With DFT (r2SCAN), we obtain for the (100) surface of Zn2Sn2AsP3 [C2] (ending in half a plane of P over ZnSn, from the bulk band edges) a surface ionization potential (IP) of 5.3 eV.
Calculations on half-Heusler GaPtTa with DFT (r2SCAN) yield a NLO coefficient d_powder of 86.0 pm/V, a largest nonlinear optical coefficient d with fundamental and second harmonic polarised in the same direction of 117 pm/V, a RI of 4.292 and a Miller coefficient of 0.016 pm/V.
With r²SCAN+rVV10, we obtain for VO(PO4) [P4/n] (at 600 K) a median group velocity vg of the heat carriers in the direction of maximum thermal conductivity of 2.7 km/s and a τ_median of heat carriers along the axis of largest κ of 1.3 ps.
With hybrid DFT (HSE06), we obtain for the (10-10) surface of Rh3Sn [P63/mmc] (14.5 Å film) an electron work function of 4.7 eV.
Calculations on C2CdN2Se2 [No. 15] with evGW0@r²SCAN yield a calculated min. direct gap of 4.561 eV.
With r²SCAN+U, we obtain for La3Np2O10 [No. 2] a number of 5d electrons per lanthanum atom in filled states of 1.1, a lanthanum 5d band centre (filled states only, valence band top at zero) of -3.07 eV, a number of 4f electrons per lanthanum atom in filled states of 0.2, a lanthanum 4f band centre (filled states only, valence band top at zero) of -1.95 eV, a number of 6d electrons per neptunium atom in filled states of 1.5 and a neptunium 6d band centre (filled states only, valence band top at zero) of -3.82 eV.
With r²SCAN+rVV10, we obtain for BaAg2GaTe4 [I-42m] a Bader volume averaged over Ag sites of 24.8 Å^3, a Bader volume averaged over Ba sites of 27.8 Å^3, a Bader volume averaged over Ga sites of 16.8 Å^3 and a Bader volume averaged over Te sites of 38.6 Å^3.
With hybrid DFT (HSE06), we obtain for non-crystalline Si0.66Al0.29Sr0.05O1.55N0.17 (remark: a learned potential made the glass) a calculated electronic gap counting tail states of 4.853 eV.
With DD-RSH-CAM, we obtain for the V_{O} defect in BaGe4O9 (barium tetragermanate) [No. 150] (site 6g at 0.25 0.51 0.33) (remark: further charges may be stable; The perfect crystal gains by a distortion that a defect or a carrier set off in another calculation, so it is probably unstable at 0 K, and these numbers are for the undistorted form) a (2+/0) level relative to the valence band maximum of 4.38 eV and a (2+/0) level's depth below the conduction band minimum of 3.12 eV.
Calculations on AtCu [No. 216] with HSE06+D3 yield a calculated smallest direct gap of 1.36 eV, a calculated band gap in the presence of spin-orbit coupling of 0.58 eV, a ρ of 7.75 g/cm3 and an energy relative to the most stable decomposition products of 39 meV per atom.
With r²SCAN+rVV10, we obtain for Ba2Bi3Ca4F2 [No. 139] a DOS at the Fermi level (SOC included) of 0.33 per eV per atom.
Calculations on CrTe5 [No. 10] with r²SCAN+rVV10 yield an elongation of the equilibrium crystal habit of 1.06, a flatness of the crystal's equilibrium form of 1.96, a relative area of the most exposed facet family in the Wulff construction of 38 %, a ⟨γ⟩_Wulff of 0.35 J m⁻², an energy of formation of a 5 nm nanocrystal of -0.052 eV per atom and a sphericity (Wulff construction) of 0.86.
Measurements on SnSe (SOL-B) find a formation enthalpy of -22.6 kcal/mol (298 K). With r²SCAN+rVV10, we obtain for NaCl-type tin monoselenide a heat of formation of -0.4 eV per atom.
With DFT (r2SCAN), we obtain for InKO6Si2 [No. 15] an average volume per atom of 12 A^3/atom.
Calculations on the N_{O} defect in AlO6SbSn [No. 163] with r²SCAN with HSE06 band edges (remark: further charges may be stable) yield a spectral width of the emission at T = 300 K (h⁺ capture, initial q = -1) of 0.65 eV.
With r²SCAN+rVV10, we obtain for BCl5Na2 [No. 8] an effective mass of electrons at an angle of 4° to the crystallographic c axis of 9.4 m0, an electron effective mass along b of 11 m0 and a me* (4° from a*) of 28 m0.